First-principles data

When KRh2As2 (I4/mmm) is calculated with DFT-r2SCAN, the wavenumber shift per unit pressure of the highest-lying mode is 4.2 cm-1/GPa, the mode Grüneisen parameter of the highest-frequency phonon is 0.71, the γ_min for phonon modes with ω ≥ 50 cm-1 is 0.4 and the modulus of volume elasticity is 45 GPa.

When Ni3Cu (P4/mmm) is calculated with DFT-r2SCAN, the wavenumber shift per unit pressure of the highest-lying mode is 3.0 cm-1/GPa, the mode Grüneisen parameter of the highest-frequency phonon is 2.08, the γ_min for phonon modes with ω ≥ 50 cm-1 is 1.77 and the modulus of volume elasticity is 203 GPa.